Within DFT-PBEsol, Ag$_2$BaSeSnTe$_3$ [P1] is found to have a volume of the unit cell of 249.7 Å³, a number of atoms in the cell of 8 and a volume per atom of 31.21 Å³.